First-principles data

crystal; symmetry; theory; remark; result
Fr2KAt3; P-3m1, No. 164; r²SCAN+rVV10; -; "energy above hull 46 meV/atom; density 5.40 g/cm³; formation energy with spin-orbit coupling -1.387 eV/atom"
La2MgSnO6; P21/c, No. 14; r2SCAN; -; "energy above hull 0.0 meV/atom; cohesive energy 6.06 eV/atom; density 6.61 g/cm³; formation energy with spin-orbit coupling -3.074 eV/atom"
TlBaUSe4; I4mm, No. 107; r²SCAN+rVV10; -; "energy above hull 85 meV/atom; cohesive energy 4.46 eV/atom; density 6.30 g/cm³; formation energy with spin-orbit coupling -1.396 eV/atom"
MgNi2O4; P-1, No. 2; r²SCAN+U; -; "energy above hull 125 meV/atom; density 4.95 g/cm³"
Ga2AlTe3; C2/m, No. 12; r²SCAN+rVV10; -; "energy above hull 0.0 meV/atom; cohesive energy 3.32 eV/atom; density 4.92 g/cm³; formation energy with spin-orbit coupling -0.424 eV/atom"
CaCeInCl6; P-31c; r²SCAN+U; -; "energy above hull 40 meV/atom; density 2.81 g/cm³"
C30H26I2N6Pd; P-1, No. 2; r²SCAN+rVV10; -; "energy above hull 247 meV/atom; cohesive energy 5.01 eV/atom; density 2.01 g/cm³; formation energy with spin-orbit coupling 0.036 eV/atom"
Hf2ZrNi4Bi4; I-42m, No. 121; r2SCAN; -; "energy above hull 0.0 meV/atom; cohesive energy 4.59 eV/atom; density 10.82 g/cm³; formation energy with spin-orbit coupling -0.345 eV/atom"
K4La3AcSe8; R-3m, No. 166; r²SCAN+rVV10; -; "energy above hull 3 meV/atom; cohesive energy 4.71 eV/atom; density 4.59 g/cm³; formation energy with spin-orbit coupling -2.094 eV/atom"
Li3Pm2ErSe6; C2/m, No. 12; r2SCAN; 4f levels left out; "energy above hull 3 meV/atom; density 5.50 g/cm³"
In(SeH)Se; Cc, No. 9; r²SCAN+rVV10; -; "energy above hull 6 meV/atom; cohesive energy 3.02 eV/atom; density 4.67 g/cm³"
MnPdTeO6; P-31c, No. 163; r²SCAN+U; -; "energy above hull 0.0 meV/atom; density 6.09 g/cm³; formation energy with spin-orbit coupling -1.229 eV/atom"